Simulation summary

SiGe₃S₆Se₂ (P1) by optB88-vdW (remark: doubtful: it relaxed to a cell whose proportions differ from the given one's by over 8%) => unit-cell volume 311.6 Å³, number of formula units Z 1
OsTcO6 (P4/mmm) by PET-MAD-S 1.6 (machine-learned potential) => unit-cell volume 103.8 Å³, number of formula units Z 1, volume per atom 12.97 Å³
GaAl₄P₅ (I-4m2) by MACE-MPA-0+D3(BJ) (machine-learned potential) => unit-cell volume (20 atoms) 403.4 Å³
PbGe₅C₂ (P3m1) by r2SCAN+rVV10 => unit-cell volume 161.5 Å³, number of formula units Z 1, volume per atom 20.19 Å³
Lu₂In (P6₃/mmc) by DFT-r2SCAN => unit-cell volume 155.7 Å³, number of formula units Z 2
LiIn₅Se₈ (Pmma) by r2SCAN+rVV10 => unit-cell volume 724.1 Å³, number of atoms in the cell 28
Ir2Al3 (I4/mmm) by DFT-r2SCAN => unit-cell volume 138.9 Å³, number of formula units Z 2
Na2Cd(SO4)2 (C2/c) by DFT-r2SCAN => unit-cell volume 646.4 Å³, number of formula units Z 4, volume per atom 12.43 Å³
Ca₁₂Hf₅GeO₂₄ (P2/m) by DFT-r2SCAN => unit-cell volume (42 atoms) 542.2 Å³
W₂HfSi₂C₅ (P3m1) by DFT-PBEsol => unit-cell volume 123.0 Å³, number of formula units Z 1
PdSn₄ (Ccce) by PET-OMAD-S (machine-learned potential) => unit-cell volume (Z = 4) 469.5 Å³
NaCdIrH₆ (F-43m) by DFT-HSE06 => unit-cell volume 336.7 Å³, number of formula units Z 4, volume per atom 9.352 Å³
Co2NiSi3 (C2/m) by PET-OMat-S (machine-learned potential) => unit-cell volume 134.6 Å³, number of formula units Z 2
GeBiSb₃Te₇ (P3m1) by rVV10 => unit-cell volume (12 atoms) 402.3 Å³, volume per atom 33.53 Å³
Sc2ZrGa (P-3m1) by DFT-r2SCAN => unit-cell volume 1011 Å³, number of atoms in the cell 48
Zr₂Cr₃Ir (R-3m) by DFT-r2SCAN => unit-cell volume (hexagonal axes) 276.2 Å³, number of atoms in the cell 18